Al1 As1 Ga3 N3 [Pm] by DFT-r2SCAN => lowest optical phonon frequency at Γ (imaginary shown as negative) 80.41 cm^-1
H6 In1 Na1 Ru1 [P312] by DFT-r2SCAN => lowest optical phonon frequency at Γ (imaginary shown as negative) 108.7 cm^-1
Ge1 Ir1 Ti1 [P-6m2], +1.5% [0001] uniaxial strain, lateral dimensions fixed by DFT-PBEsol => lowest optical phonon frequency at Γ (imaginary shown as negative) 106.1 cm^-1
Nb1 O10 P2 Ta1 [Amm2] by SevenNet-0 (machine-learned potential) => lowest optical phonon frequency at Γ (imaginary shown as negative) 59.13 cm^-1
Lu1 Sc1 Se2 [P4/mmm] by DFT-PBEsol => lowest optical phonon frequency at Γ (imaginary shown as negative) 41.65 cm^-1
CaSnP2O8 [C2/m] by DFT-PBEsol => lowest optical phonon frequency at Γ (imaginary shown as negative) 28.86 cm^-1, relative permittivity εr (electronic contribution, averaged over directions) 3.051, long-wavelength index of refraction (isotropic average) 1.747
Cu2HgZrSe2Te2 [Fmm2], +2% biaxial strain in the (100) plane, other dimensions held by DFT-r2SCAN => lowest optical phonon frequency at Γ (imaginary shown as negative) 25.38 cm^-1
Be1 Cd1 S1 Se1 [Pmc2_1] by DFT-r2SCAN => lowest optical phonon frequency at Γ (imaginary shown as negative) 52.40 cm^-1, relative permittivity εr (electronic contribution, averaged over directions) 5.691, long-wavelength index of refraction (isotropic average) 2.386
GeSiCSn [Cc], at 5 GPa by DFT-PBEsol => lowest optical phonon frequency at Γ (imaginary shown as negative) 88.44 cm^-1
Ir2 Mg1 Sn2 [P-3m1], +1.5% (11-20) biaxial strain by DFT-HSE06 => lowest optical phonon frequency at Γ (imaginary shown as negative) 77.57 cm^-1
C1 Cl1 F3 [Cmc2_1] by BLYP+D3(BJ) => lowest optical phonon frequency at Γ (imaginary shown as negative) -33.13 cm^-1
Zr2CoAs4 [P-4m2] by PET-OMat-S (machine-learned potential) => lowest optical phonon frequency at Γ (imaginary shown as negative) 79.84 cm^-1
FeCo3Pt2 [P2/m] by DFT-r2SCAN => lowest optical phonon frequency at Γ (imaginary shown as negative) 73.30 cm^-1
Co1 Mn1 Ni1 Pt6 [Fmm2] by PET-OMat-S (machine-learned potential) => lowest optical phonon frequency at Γ (imaginary shown as negative) 93.13 cm^-1
SnPtS2Se2 [P-3m1], +1% biaxial strain in the (0001) plane by rVV10 => lowest optical phonon frequency at Γ (imaginary shown as negative) 32.37 cm^-1
H1 K1 O3 S1 [P-1] by MACE-MPA-0 (machine-learned potential) => lowest optical phonon frequency at Γ (imaginary shown as negative) 64.08 cm^-1
ScBiO2I2 [P4mm], on the lattice of YBiO2I2 by SevenNet-l3i5+D3(BJ) (machine-learned potential) => lowest optical phonon frequency at Γ (imaginary shown as negative) -28.38 cm^-1
As1 Ba4 Sb1 [P4/mmm] by DFT-PBEsol => lowest optical phonon frequency at Γ (imaginary shown as negative) 42.98 cm^-1, ab-plane electron-phonon resistivity at 300 K 66.45 μΩ·cm, 300 K lattice-scattering resistivity along c 67.24 μΩ·cm, λep 0.292, mean free path of electrons at 300 K 5.107 nm
Ba2 Co1 Ga1 [R3m], +1% [11-20] uniaxial strain, lateral dimensions fixed by PET-OMat-S (machine-learned potential) => lowest optical phonon frequency at Γ (imaginary shown as negative) 42.26 cm^-1
Nb1 O4 Sr2 [I4/mmm], uniaxial [110] strain of +1% by DFT-r2SCAN => lowest optical phonon frequency at Γ (imaginary shown as negative) 86.98 cm^-1
WC-type TaC [P-6m2], applied [11-20]–[1-100] shear of +2.25% by DFT-r2SCAN => lowest optical phonon frequency at Γ (imaginary shown as negative) 484.8 cm^-1
Cs4 Mg2 Si1 Sn1 [Amm2] by DFT-PBEsol => lowest optical phonon frequency at Γ (imaginary shown as negative) 33.97 cm^-1
I4 K2 Pb1 [Imma] by DFT-PBEsol => lowest optical phonon frequency at Γ (imaginary shown as negative) -25.91 cm^-1
Mo1 Nb1 Ti1 Zn1 [P4mm], uniaxial [001] strain of -3% by DFT-r2SCAN => lowest optical phonon frequency at Γ (imaginary shown as negative) 147.3 cm^-1
Ga2 Se1 Te1 [P-6m2], uniaxial [11-20] strain of -2.4% by vdW-DF2 => lowest optical phonon frequency at Γ (imaginary shown as negative) 14.99 cm^-1
Cd2 O4 Ti1 [C2/m] by MACE-MPA-0+D3(BJ) (machine-learned potential) => lowest optical phonon frequency at Γ (imaginary shown as negative) -138.4 cm^-1
SrH2CdO2Cl2 [P3m1] by DFT-PBEsol => lowest optical phonon frequency at Γ (imaginary shown as negative) 41.87 cm^-1, relative permittivity εr (electronic contribution, averaged over directions) 3.356, long-wavelength index of refraction (isotropic average) 1.832, birefringence n∥ − n⊥ relative to the optic axis -0.054
Ga4 S1 Sb2 Sn1 [I-42m] by DFT-PBEsol => lowest optical phonon frequency at Γ (imaginary shown as negative) 51.65 cm^-1, isotropic average of the lattice thermal conductivity tensor at 300 K 7.699 W m-1 K-1, in-plane (⊥ c) lattice thermal conductivity at 300 K 8.162 W m-1 K-1, lattice thermal conductivity in the c direction at 300 K 6.774 W m-1 K-1, direction-averaged lattice contribution to the thermal conductivity at 300 K with every element isotopically pure 7.799 W m-1 K-1
Co3 Cu1 Ti4 [Pmmm], applied [100]–[010] shear of +1.5% by EAM (force field) => lowest optical phonon frequency at Γ (imaginary shown as negative) 19.42 cm^-1
Au2Cd3 [P-3m1] by PET-OMat-S (machine-learned potential) => lowest optical phonon frequency at Γ (imaginary shown as negative) 45.22 cm^-1
Hg5 Mg1 S4 Te2 [P3m1] by DFT-PBEsol => lowest optical phonon frequency at Γ (imaginary shown as negative) 14.65 cm^-1
Cs1 N3 [P4/mmm] by DFT-r2SCAN => lowest optical phonon frequency at Γ (imaginary shown as negative) 102.0 cm^-1